Computed values

Y₂BiO₂ (103) on a HfSiO₄ (110) substrate / r²SCAN+rVV10 (remark: this method failed a lab check: work of separation) / work of separation: 1.11 J/m²